Computed values

Task: estimate the r2SCAN+U result for La3YFe4O12 (Pm) (at 300 K).
Answer: lattice thermal conductivity 4.5 W/(m·K), monoisotopic lattice thermal conductivity 4.5 W/(m·K), phonon thermal conductivity for a grain size of 100 nm 2.9 W/(m·K), lattice heat diffusivity 1.6 mm²/s, volumetric heat capacity at constant volume 2.80 MJ/(m³ K) and heat-capacity-weighted relative anharmonic linewidth (% of phonon frequency) 3.0

Task: estimate the r2SCAN+U result for BiCoFeO₅ (Pbam, no. 55).
Answer: partial DOS of Bi 6s states at EF per eV and Bi atom 0.19, partial DOS of Bi 6p states at EF per eV and Bi atom 0.027, partial DOS of Co 3d states at EF per eV and Co atom 0.16, partial DOS of Fe 3d states at EF per eV and Fe atom 0.096 and partial DOS of O 2p states at EF per eV and O atom 0.17

Task: estimate the r2SCAN with HSE06 band edges result for a H interstitial defect (Hᵢ) in half-Heusler AuScSn (in the growth regime where the defect forms most readily).
Answer: defect formation energy with EF halfway between the VBM and CBM 1.72 eV

Task: estimate the r2SCAN result for BaPbZr2O6 (Pmm2) (remark: doubtful).
Answer: directional harmonic mean hole mass ⟨1/mh*⟩⁻¹ 1.745 mₑ

Q: What does r2SCAN+rVV10 give for Mg₂NpSe₆Tl₃ (C2/m, no. 12)?
A: The mh* (∥ c) is 0.75 mₑ, the effective mass of holes in the b direction is 1.7 mₑ and the effective hole mass mh along the reciprocal axis a* is 1.7 mₑ.

Task: estimate the r2SCAN result for AgBi₂O₈Te (C2/m, no. 12).
Answer: Te-site Vzz -9.76 ×10²¹ V/m² and asymmetry parameter η of the Te EFG tensor 0.15

Q: What does r2SCAN+U give for Br₂Cl₄NpRb₂ (I4/mmm, no. 139)?
A: The mean atoms-in-molecules (AIM) basin volume for Rb is 31.0 Å3, the mean atoms-in-molecules (AIM) basin volume for Np is 18.3 Å3, the mean atoms-in-molecules (AIM) basin volume for Br is 40.5 Å3 and the mean atoms-in-molecules (AIM) basin volume for Cl is 35.0 Å3.

Task: estimate the r2SCAN result for MgAlBO4 (Pnma).
Answer: formation energy from the elements -3.03 eV per atom

Task: estimate the HSE06 result for holes trapped by the film itself in non-crystalline O-Al-Si (25 at.% Al and 12.5 at.% Si, balance O) (averaged over sites) (remark: this method missed its lab check; a learned potential made the glass; HSE06 spreads holes too much in silica).
Answer: vertical transition level (+1 → 0) relative to the valence band maximum 2.57 eV and vertical charge transition level below the CBM, charge +1 to 0 3.17 eV

Q: What does r2SCAN give for LiNb₂O₄ (Pnnm, no. 58)?
A: The partial DOS of Nb 4d states at EF per eV and Nb atom is 1.23 and the partial DOS of O 2p states at EF per eV and O atom is 0.16.

Task: estimate the r2SCAN+rVV10 result for AlCa₂Pd (R3m, no. 160).
Answer: Pd-site Vzz 3.69 ×10²¹ V/m², asymmetry parameter η of the Pd EFG tensor 0.00, magnitude of CQ(Pd) 58.9 MHz, frequency of the uppermost Pd NQR line 17.7 MHz, Al-site Vzz 3.10 ×10²¹ V/m² and asymmetry parameter η of the Al EFG tensor 0.00

Q: What does r2SCAN give for AgHf₂Zn₃ (Fmmm, no. 69)?
A: The DOS(EF) (with SOC) is 0.69 per eV per atom.